C14H17N5 in P-1 was studied in r²SCAN+rVV10 shifted to the HSE06 gap, where its refractive index at long wavelengths equals 1.83, its electronic permittivity equals 3.35, its refractive index at 589 nm equals 1.90, its birefringence at long wavelengths equals 0.503, its birefringence at 589 nm equals 0.607 and its Abbe number equals 15.

C$_9$H$_{12}$N$_4$O in P$\bar{1}$ was studied in r²SCAN+rVV10 shifted to the HSE06 gap, where its refractive index at long wavelengths equals 1.73, its electronic permittivity equals 2.98, its refractive index at 589 nm equals 1.76, its birefringence at long wavelengths equals 0.317, its birefringence at 589 nm equals 0.354 and its Abbe number equals 29.

Within r²SCAN+rVV10 shifted to the HSE06 gap, Cs2AgGdBr6 in Fm-3m is found to have a refractive index at long wavelengths of 1.78, an electronic permittivity of 3.17, a refractive index at 589 nm of 1.81, a Abbe number of 38, an onset of direct absorption at 1 per μm of 4.97 eV and a calculated onset above band gap of 0.43 eV.

Al2 Am1 S4 in Cccm was studied in r²SCAN shifted to the HSE06 gap, where its refractive index at long wavelengths equals 2.23, its electronic permittivity equals 4.96, its refractive index at 589 nm equals 2.35, its birefringence at long wavelengths equals 0.012, its birefringence at 589 nm equals 0.023 and its onset of direct absorption at 1 per μm equals 2.44 eV.

Li4 Se3 Zn1 in Cc was studied in r²SCAN shifted to the HSE06 gap, where its refractive index at long wavelengths equals 2.16, its electronic permittivity equals 4.65, its refractive index at 589 nm equals 2.26, its birefringence at long wavelengths equals 0.009, its birefringence at 589 nm equals 0.024 and its Abbe number equals 14.

Ag1 Np3 S8 Tl2 in Cm was studied in r²SCAN+rVV10 shifted to the HSE06 gap, where its refractive index at long wavelengths equals 3.61, its electronic permittivity equals 13.0, its refractive index at 589 nm equals 2.49, its birefringence at long wavelengths equals 1.094, its birefringence at 589 nm equals 0.341 and its onset of direct absorption at 1 per μm equals 0.65 eV.

CsPaOBr4 in C2/m was studied in r²SCAN+rVV10 shifted to the HSE06 gap, where its refractive index at long wavelengths equals 1.88, its electronic permittivity equals 3.55, its refractive index at 589 nm equals 1.94, its birefringence at long wavelengths equals 0.122, its birefringence at 589 nm equals 0.147 and its Abbe number equals 23.

Within r²SCAN+rVV10 shifted to the HSE06 gap, Cs2Y2PaSe6 in C2/m is found to have a refractive index at long wavelengths of 2.15, an electronic permittivity of 4.64, a refractive index at 589 nm of 2.34, a birefringence at long wavelengths of 0.130, a birefringence at 589 nm of 0.279 and an onset of direct absorption at 1 per μm of 2.15 eV.

ScNbPd2Sn2 in Pmn21 was studied in r²SCAN shifted to the HSE06 gap, where its refractive index at long wavelengths equals 4.51, its electronic permittivity equals 20.4, its refractive index at 589 nm equals 5.06, its birefringence at long wavelengths equals 0.034, its birefringence at 589 nm equals 1.032 and its onset of direct absorption at 1 per μm equals 1.18 eV.

BaBiBS4 in P21/m was studied in r²SCAN shifted to the HSE06 gap + SOC, where its refractive index at long wavelengths equals 2.78, its electronic permittivity equals 7.72, its refractive index at 589 nm equals 3.28, its birefringence at long wavelengths equals 0.073, its birefringence at 589 nm equals 0.220 and its onset of direct absorption at 1 per μm equals 2.24 eV.

KNaScF5 in C2/c was studied in r²SCAN shifted to the HSE06 gap, where its refractive index at long wavelengths equals 1.39, its electronic permittivity equals 1.93, its refractive index at 589 nm equals 1.39, its birefringence at long wavelengths equals 0.025, its birefringence at 589 nm equals 0.027 and its Abbe number equals 82.

Fe4 Mg1 O16 P4 in P$\bar{1}$ was studied in r²SCAN+U shifted to the HSE06 gap, where its refractive index at long wavelengths equals 1.69, its electronic permittivity equals 2.87, its refractive index at 589 nm equals 1.74, its birefringence at long wavelengths equals 0.076, its birefringence at 589 nm equals 0.094 and its onset of direct absorption at 1 per μm equals 2.92 eV.

Within r²SCAN shifted to the HSE06 gap, Li1 Na1 Np1 S3 in P2$_1$/m is found to have a refractive index at long wavelengths of 2.28, an electronic permittivity of 5.20, a refractive index at 589 nm of 2.45, a birefringence at long wavelengths of 0.193, a birefringence at 589 nm of 0.278 and an onset of direct absorption at 1 per μm of 2.54 eV.

Cr2 Cu1 Ni1 O8 in C2/m was studied in r²SCAN+U shifted to the HSE06 gap, where its refractive index at long wavelengths equals 2.27, its electronic permittivity equals 5.17, its refractive index at 589 nm equals 2.39, its birefringence at long wavelengths equals 0.087, its birefringence at 589 nm equals 0.112 and its onset of direct absorption at 1 per μm equals 2.79 eV.

When Ca2 Nb2 O7 (phase not stated) is measured, the refractive index is 2.16 (single crystal, middle principal value). Ca2 Nb2 O7 in Fd$\bar{3}$m was studied in r²SCAN shifted to the HSE06 gap, where its refractive index at long wavelengths equals 2.16, its electronic permittivity equals 4.65, its refractive index at 589 nm equals 2.24, its Abbe number equals 20, its onset of direct absorption at 1 per μm equals 3.32 eV and its calculated onset above band gap equals 0.39 eV.

Within r²SCAN+U shifted to the HSE06 gap, ordered W$_{0.5}$Mo$_{0.5}$O$_2$ in Cmmm is found to have a refractive index at long wavelengths of 2.68, an electronic permittivity of 7.21, a refractive index at 589 nm of 2.83, a birefringence at long wavelengths of 0.555, a birefringence at 589 nm of 0.555 and an onset of direct absorption at 1 per μm of 1.33 eV.